compound, symmetry, case, theory, remark, result
Ba4AsS2, Cmcm, -, r²SCAN+rVV10, -, average volume per atom 36.4 Å³/atom
full-Heusler Co2MnSb, -, -, r2SCAN, -, absorptive part of the interband relative permittivity at 3 eV 29; absorptive part of the interband relative permittivity at 5 eV 5.7
KYCuBr5, "C2/c, #15", -, r²SCAN+rVV10, -, 3p-projected electron count per K site in the occupied bands 6.0; K 3p-band center vs. VBM (occupied states) -13.64 eV; 4d-projected electron count per Y site in the occupied bands 1.7; 3d-projected electron count per Cu site in the occupied bands 9.9; Cu 3d-band center vs. VBM (occupied states) -0.50 eV; 4p-projected electron count per Br site in the occupied bands 5.5
TaRh3Zn2, "Cmmm, #65", -, r2SCAN, -, DOS at the Fermi level 0.29 per eV per atom
Ta2Al3Si, Fmmm, -, LDA, -, computed bandgap energy 0.00 eV
Pt12Zn3Al, "P4/mmm, #123", -, r2SCAN, -, DOS at the Fermi level (SOC included) 0.89 per eV per atom; cohesive energy with SOC 4.79 eV per atom
Mn3ZnB4 (111) surface, "Pmmm, #47", -, PBEsol, -, surface energy γ 2.31 J/m2
Bi2TeS2 (0001) surface, "R-3m, #166", -, r²SCAN+rVV10, -, surface energy γ 0.14 J/m2
barium zinc oxide, "Cmcm, #63", "biaxial ε∥ = +1%, (010) plane", PBEsol, -, computed bandgap energy 2.24 eV
amorphous Si3N4, -, "Fe on Si's site, mean over sites", HSE06, this method failed its lab check in oxides; a learned potential made the glass, double acceptor level (1-/2-) above Ev 2.55 eV; double acceptor level (1-/2-) below Ec 1.66 eV
AgV2F12, "P-1, #2", -, r²SCAN+rVV10, -, mh* (∥ layers) 32 m₀; hole DOS effective mass 15 m₀; valence band effective density of states Nv at 300 K 1.5e+21 cm⁻³; ΔE to next VB (same spin) 0.38 eV; absolute VBM↑–VBM↓ separation 0.06 eV
NbAsO5, P4/n, -, r2SCAN, -, lattice parameter a 6.570 Å; c-axis lattice parameter 4.082 Å; density ρ 4.672 g/cm3; average nearest-neighbour interatomic distance 1.702 Å